DFT results

Mg4PtSi2 (space group R-3m, rhombohedral) was studied in r²SCAN, where its EFG Vzz (Si) equals -2.21 ×10²¹ V/m² and its EFG asymmetry parameter η at the Si site equals 0.00.
V12RhPt3 (space group Pmmm, orthorhombic) was studied in r²SCAN, where its EFG Vzz (Rh) equals 0.39 ×10²¹ V/m² and its EFG asymmetry parameter η at the Rh site equals 0.34.